a-Si0.8Al0.2N1.27/4H-SiC interface | r2SCAN with hybrid band edges (remark: a learned potential made the glass; this method failed a lab check: barrier for electrons) | conduction band discontinuity (Si0.8Al0.2N1.27 relative to 4H-SiC) 1.177 eV
C2FeY2 (C2/m) | r²SCAN | d ln μ/d ln V of the magnetic moment μ 1.38 | bulk modulus B 99.3 GPa
Cl12OsS2 (C2/m) | HSE (remark: doubtful: the result may have an error that comes from the set-up or the analysis) | largest on-site spin moment 1.395 μ_B
silver pyrovanadate (Pbca) | GGA-PBE (remark: it relaxed far from the starting structure) | calculated minimum vertical gap between the valence and conduction bands 1.17 eV
C12H12HoNaO12 (C2221), (0 0 1) facet, top layer O, then O and O, from the bulk band edges | r2SCAN+rVV10 (remark: 4f levels left out) | E_vac − E_VBM 7.24 eV
LiMgPdSn-type AlCoFeV | r²SCAN | maximum local magnetic moment 1.51 μ_B | saturation magnetisation μ_0M_s 0.00 T | magnitude of the spin polarisation of the Fermi-level density of states 0.00 %
NiO4Os (Cmmm) | r²SCAN | volume 10.2 Å3/atom
Cd5S4Se (R3m), at 4 GPa | Stillinger-Weber (force field) | minimum optical phonon frequency ω_min at the Γ point (imaginary modes negative) 50.84 cm^-1
amorphous aluminum-silicon-oxygen (25 at.% Al, 12.5 at.% Si and 62.5 at.% O), Na_i | HSE (remark: this method failed its lab check; a learned potential made the glass; HSE06 spreads holes too much in silica; the carrier often lies away from the defect) | σ of ε(+1/0) − E_VBM over sites 0.37 eV
Ta2Rh3 (Fdd2) | r²SCAN | N(E_F) 0.67 per eV per atom
Bi2FeNb6 (P-62m), biaxially strained by -3% in the (11-20) plane | r²SCAN | volume 18.5 Å3/atom
palladium diantimonide (Pa-3), (1 0 0) facet | r²SCAN | surface energy γ 0.61 J/m²